At the r2SCAN+rVV10 level, In3 Mg5 Na2 in #139 shows a unit-cell volume of 505.8 Å³, a number of formula units Z of 2 and a volume per atom of 25.29 Å³.
According to r2SCAN meta-GGA, C2 Cd1 Ni1 O6 in #148 has a cell volume (hexagonal axes) of 304.0 Å³ and a number of atoms in the cell of 30.
According to AM05, rock-salt yttrium antimonide in #225 has a cell volume of 229.3 Å³ and a number of formula units Z of 4.
At the r2SCAN+D3(BJ)-ATM level, yttrium oxyiodide in #166 shows a volume of the unit cell (hexagonal axes) of 425.5 Å³ and a number of formula units Z of 6.
According to DFT (PBEsol), Cu2InAlSe4 in Aem2 has a unit cell volume of 729.4 Å³ and a number of formula units Z of 4.
According to PET-OMat-S (machine-learned potential), Ga1 Ir2 W1 in #123 has a volume of the conventional unit cell of 58.96 Å³ and a number of atoms in the cell of 4.
At the SG4 level, TiAl5Mo3Ni3 in Cmm2 shows a cell volume (Z = 2) of 324.5 Å³.
According to r2SCAN meta-GGA, Ag1 Au6 Mg3 in #11 has a unit cell volume (20 atoms) of 348.0 Å³.
At the r2SCAN+rVV10 level, Cl4 Mg2 S2 Sn1 in #164 shows a unit cell volume (9 atoms) of 203.3 Å³.
According to r2SCAN meta-GGA, Ga2 Lu1 Zn1 in #123 has a volume of the conventional unit cell (4 atoms) of 70.43 Å³ and a volume per atom of 17.61 Å³.
At the r2SCAN meta-GGA level, Ta2MoPd9 in P4/mmm shows a volume of the conventional unit cell (Z = 1) of 185.1 Å³.
According to DFT (PBE), β-barium hexafluorozirconate has a cell volume of 497.3 Å³ and a number of formula units Z of 4.
According to WC, NaBrF in I4/mmm has a unit cell volume of 227.4 Å³, a number of formula units Z of 4 and a volume per atom of 18.95 Å³.
At the DFT (PBE) level, Ru2VSi in Fm-3m shows a unit cell volume of 208.8 Å³ and a number of formula units Z of 4.
According to DFT (PBEsol), O9 Pb3 Sn1 Ti2 in #6 has a cell volume V of 193.6 Å³ and a number of formula units Z of 1.
According to r2SCAN meta-GGA, Ba2 Hg1 Mg2 in #139 has a conventional cell volume of 377.9 Å³ and a number of formula units Z of 2.